We ran LDA on C12H10P2Te2 (P1, No. 1) and found that its CBM effective mass is 2.62 m_e.
When GeS2 (P42/nmc, No. 137) (pressure: 2 GPa) is calculated with mTASK, the CBM effective mass is 0.29 m_e.
When Sr6Sb2AsBr3 (C2/m) is calculated with r2SCAN+D3(BJ) (remark: doubtful), the CBM effective mass is 0.29 m_e.
We ran r²SCAN on CuTa2O6 (C2/m, No. 12) and found that its CBM effective mass is 5.40 m_e.
We ran r²SCAN on MgPb3SnS5 (R3m, No. 160) and found that its CBM effective mass is 0.28 m_e.
When SrVO3 (P4/mbm, No. 127) is calculated with r2SCAN+U, the CBM effective mass is 0.79 m_e.
We ran HSE06 on Rb3K3OS2 (Fmm2, No. 42) and found that its CBM effective mass is 0.37 m_e.
When vacancy-ordered double perovskite Cs2PtCl6 is calculated with WC, the CBM effective mass is 0.87 m_e.
When MnInIBr2 (P21/m, No. 11) is calculated with r2SCAN+U+rVV10, the CBM effective mass is 1.10 m_e.
We ran r²SCAN on LiPbF3 (R3c, No. 161) and found that its CBM effective mass is 0.48 m_e.
We ran r2SCAN+rVV10 on C12H22N6O10 (P-1, No. 2) and found that its CBM effective mass is 22.00 m_e.
When CH4N2O (P-421m) (at 3 GPa) is calculated with HSE06+D3(BJ), the CBM effective mass is 0.77 m_e.
We ran r2SCAN+U+rVV10 on Ag2MnSnBr6 (R-3) and found that its CBM effective mass is 1.30 m_e.
When Ac2AlVO6 (C2/m) is calculated with r2SCAN+U, the CBM effective mass is 2.00 m_e.
When MgAl2O4 spinel (Fd-3m, No. 227) is calculated with r²SCAN, the CBM effective mass is 0.40 m_e.
We ran r²SCAN on Al5Sb3Se3 (Pmm2, No. 25) ([010] axis strained uniaxially by +1.6%) and found that its CBM effective mass is 0.25 m_e.